Q: What does DFT (PBEsol) give for B2 RuAl [Pm-3m]?
A: The unit cell volume is 26.37 Å³ and the number of atoms in the cell is 2.